Calculated properties

crystal & symmetry & method & result \\
\hline
Cs2CaZn2S4 & C2/m & DFT-PBEsol & cell volume V (Z = 2) 461.1 Å³; volume per atom 25.62 Å³ \\
Sc-Ti-Fe-Cu compound ScTi5Fe4Cu2 & I4/mmm, No. 139 & MACE-MPA-0 (machine-learned potential) & cell volume V 329.9 Å³; number of atoms in the cell 24; volume per atom 13.74 Å³ \\
La5Pb3Ge (lanthanum lead germanide) & P6_3/mcm, No. 193 & DFT (r2SCAN) & cell volume V (18 atoms) 589.0 Å³; volume per atom 32.72 Å³ \\
VMo3S2Se6 & P3m1 & rVV10 & cell volume V (Z = 1) 246.0 Å³ \\
AsPO5 & P41212 & DFT (r2SCAN) & cell volume V 305.8 Å³; number of atoms in the cell 28 \\
MgAg2TeSe4 & P2/m, No. 10 & DFT (r2SCAN) & cell volume V (Z = 1) 179.2 Å³ \\
Ga4N2PAs & Pmm2, No. 25 & DFT (LDA) & cell volume V (Z = 1) 123.8 Å³; volume per atom 15.47 Å³ \\
Li4CuPu3Se8 & C2/m & DFT (r2SCAN) & cell volume V 735.4 Å³; number of formula units Z 2 \\
Ti5Cu4B8 (titanium copper boride) & Immm, No. 71 & DFT (r2SCAN) & cell volume V 330.1 Å³; number of formula units Z 2; volume per atom 9.710 Å³ \\
Cd3Zn2SeTe4 & F222, No. 22 & SevenNet-0 (machine-learned potential) & cell volume V 1289 Å³; number of formula units Z 4; volume per atom 32.23 Å³ \\
BaSc2Se4 (barium scandium selenide) & Pnma, No. 62 & HSEsol & cell volume V (Z = 4) 702.0 Å³ \\
Ti5Mo & P-1 & hybrid DFT (HSE06) & cell volume V (6 atoms) 100.5 Å³ \\